Calculated properties

compound	space group	theory	result
LaIr2GaP	P4/nmm, No. 129	DFT-r2SCAN	electric field gradient V_zz at La 7.39 ×10²¹ V/m²; η_Q(La) 0.00; abs(C_Q) for La 36.8 MHz; highest pure quadrupole resonance frequency of lanthanum 7.89 MHz; electric field gradient V_zz at Ga -2.79 ×10²¹ V/m²; η_Q(Ga) 0.00
FrPaAs2	R-3m, No. 166	r2SCAN+rVV10	electric field gradient V_zz at Fr -40.3 ×10²¹ V/m²; η_Q(Fr) 0.00; electric field gradient V_zz at Pa 24.0 ×10²¹ V/m²; η_Q(Pa) 0.00; electric field gradient V_zz at As 4.59 ×10²¹ V/m²; η_Q(As) 0.00
Ti2IrPdAl2	P-6m2, No. 187	DFT-r2SCAN	electric field gradient V_zz at Ti -1.41 ×10²¹ V/m²; η_Q(Ti) 0.00; abs(C_Q) for Ti 8.44 MHz; highest pure quadrupole resonance frequency of titanium 1.81 MHz; electric field gradient V_zz at Pd 8.72 ×10²¹ V/m²; η_Q(Pd) 0.00
Hf3PSe3	I4132	DFT-r2SCAN	electric field gradient V_zz at Hf -4.98 ×10²¹ V/m²; η_Q(Hf) 0.69; abs(C_Q) for Hf 406 MHz; highest pure quadrupole resonance frequency of hafnium 82.7 MHz; electric field gradient V_zz at P -0.164 ×10²¹ V/m²; η_Q(P) 0.00